Formula, Symmetry, Method, Remark, Result
AuNi₄La, No. 187, r2SCAN, -, hull distance 77 meV/atom; cohesive energy per atom 4.59 eV/atom; density of states at the Fermi level 0.77 per eV per atom; unrenormalised electronic heat capacity coefficient 10.98 mJ/(mol K²); density ρ 10.16 g/cm³; formation energy with SOC -0.275 eV/atom
CoIrSc₂, No. 225, PBEsol+DMFT, -, linear specific heat coefficient γ 5.816 mJ/(mol K²)
In₂MgCa₂, No. 127, r2SCAN, -, hull distance 66 meV/atom; cohesive energy per atom 2.55 eV/atom; density of states at the Fermi level 0.55 per eV per atom; unrenormalised electronic heat capacity coefficient 6.45 mJ/(mol K²); density ρ 3.79 g/cm³
W₂Ti₂C₃, No. 12, PBEsol+DMFT, -, linear specific heat coefficient γ 5.565 mJ/(mol K²)
a-Hf₀.₈Y₀.₁₂Sr₀.₀₈O₁.₆₉₇N₀.₁₀₈, -, r²SCAN+rVV10, a learned potential made the glass, S_vib at T = 300 K 2.55 k_B per atom; zero-point energy per atom 65.1 meV/atom
Sn₃InPd₄Ba₂, No. 115, r2SCAN, -, hull distance 1 meV/atom; cohesive energy per atom 4.01 eV/atom; density of states at the Fermi level 0.66 per eV per atom; unrenormalised electronic heat capacity coefficient 15.5 mJ/(mol K²); density ρ 7.93 g/cm³; formation energy with SOC -0.736 eV/atom
Fe₂Y₂Si₂C, No. 12, r2SCAN, -, C_v(50 K) 22.4 J/(mol K); C_v(100 K) 72.1 J/(mol K); C_v(200 K) 126.0 J/(mol K); C_v(298 K) 147.7 J/(mol K); C_v(600 K) 166.6 J/(mol K); C_v(1000 K) 171.5 J/(mol K)
Al₆RhIrNb₄, No. 164, PBEsol+DMFT, -, linear specific heat coefficient γ 20.47 mJ/(mol K²)
AuLiF₆, No. 148, r2SCAN, -, 50 K vibrational entropy 20.0 J/(mol K); 100 K vibrational entropy 57.6 J/(mol K); 200 K vibrational entropy 131.2 J/(mol K); 298 K vibrational entropy 190.4 J/(mol K); 600 K vibrational entropy 313.6 J/(mol K); 1000 K vibrational entropy 412.0 J/(mol K)
Sr2Au4Ga3Sb, P-4m2, r2SCAN, -, hull distance 63 meV/atom; cohesive energy per atom 3.45 eV/atom; density of states at the Fermi level 0.43 per eV per atom; unrenormalised electronic heat capacity coefficient 10.1 mJ/(mol K²); density ρ 9.54 g/cm³; formation energy with SOC -0.626 eV/atom
Y₂SiO₄Te, No. 57, "r²SCAN, harmonic, at constant volume", -, r²SCAN-calculated harmonic lattice heat capacity C_v at 298 K 152.0 J/(mol K)
In₅P₃Te₃, No. 25, r²SCAN+rVV10, -, hull distance 17 meV/atom; cohesive energy per atom 3.22 eV/atom; density of states at the Fermi level 0.005 per eV per atom; unrenormalised electronic heat capacity coefficient 0.13 mJ/(mol K²); density ρ 5.31 g/cm³; formation energy with SOC -0.365 eV/atom